First-principles data

| crystal | symmetry | theory | result |
|---|---|---|---|
| terbium iron phosphide Tb2Fe12P7 | Pm, No. 6 | r²SCAN | ΔE_hull 35 meV/atom; density of states at the Fermi energy 0.47 per eV per atom; Sommerfeld parameter γ from the bare DOS at E_F 23.1 mJ/(mol K²); theoretical density 7.41 g/cc; total magnetization excluding 4f moments 4.16 μB per formula unit |
| VMnNi2 intermetallic | P4/mmm, No. 123 | r²SCAN | ΔE_hull 0.0 meV/atom; cohesive energy E_c 4.55 eV/atom; density of states at the Fermi energy 0.38 per eV per atom; Sommerfeld parameter γ from the bare DOS at E_F 3.56 mJ/(mol K²); theoretical density 7.93 g/cc |